Calculated properties

DFT (r2SCAN) run on Zn2GaCr3Se8 (R-3m), at 600 K finished: lattice thermal conductivity κ_L in the a direction = 3.9 W m⁻¹ K⁻¹, lattice contribution to the b-axis thermal conductivity = 3.9 W m⁻¹ K⁻¹, lattice thermal conductivity κ_l in the c direction = 3.6 W m⁻¹ K⁻¹
DFT (r2SCAN) run on MgMnIn4S8 (R3m), at 600 K finished: lattice thermal conductivity κ_L in the a direction = 2.5 W m⁻¹ K⁻¹, lattice contribution to the b-axis thermal conductivity = 2.5 W m⁻¹ K⁻¹, lattice thermal conductivity κ_l in the c direction = 2.5 W m⁻¹ K⁻¹